{"compound": "SrScO(BO3)", "space_group": "Pnma", "system": "at 600 K", "method": "r²SCAN", "lattice thermal conductivity (κ_l) along [100] [W/mK]": 2.2, "κ_ph ∥ b [W/mK]": 4.0, "lattice thermal conductivity κ_l in the c direction [W/mK]": 2.2}
{"compound": "Zr(C2O4)(OH)2", "space_group": "C2/c", "system": "(11-1) surface, ending in H over O, from the bulk band edges", "method": "HSE06", "surface IP [eV]": 8.3}
{"compound": "Bi₂NiRuO₆", "space_group": "P2₁/c, #14", "method": "HSE06", "theoretical band-gap energy [eV]": 2.0}
{"compound": "Nb₂PtSe₆", "space_group": "C2/m, #12", "method": "r2SCAN+rVV10", "plasma energy [eV]": 2.10, "root-mean-square Fermi velocity [×10⁵ m/s]": 3.25, "ρ_0λ product [×10⁻¹⁶ Ω m²]": 38.8, "minimum plasma energy ħω_p [eV]": 1.25, "maximum plasma frequency [eV]": 2.88, "electrical resistivity times electron mean free path (ρ·λ) for transport along the best axis [×10⁻¹⁶ Ω m²]": 22.1}
{"compound": "NaCd₂Zn₂P₃", "space_group": "R3̄m, #166", "method": "r2SCAN shifted to the HSE06 gap", "ordinary refractive index at 589 nm": 3.73, "RI at 589 nm (along c)": 3.58}
{"compound": "Zr₅Fe₄Co", "space_group": "P4/mmm, #123", "method": "r²SCAN", "shear modulus [GPa]": 57.2, "elastic modulus [GPa]": 150, "Poisson ratio": 0.31, "mass per unit volume [g/cm³]": 7.57, "inverse volume compressibility [GPa]": 132, "universal anisotropy": 0.69}
{"compound": "VMnGa", "space_group": "P6₃/mmc, #194", "method": "r²SCAN", "plasma energy [eV]": 3.99, "root-mean-square Fermi velocity [×10⁵ m/s]": 3.86, "ρ_0λ product [×10⁻¹⁶ Ω m²]": 13.4, "minimum plasma energy ħω_p [eV]": 3.45, "maximum plasma frequency [eV]": 4.91, "electrical resistivity times electron mean free path (ρ·λ) for transport along the best axis [×10⁻¹⁶ Ω m²]": 9.53}
{"compound": "LiNi₂Si", "system": "(110)-oriented film, around 10 angstroms thick, outermost lithium swapped out for cadmium", "method": "GGA-PBEsol", "mean density of states in a window of roughly ±0.2 eV centred on E_F [states/eV per atom]": 0.578}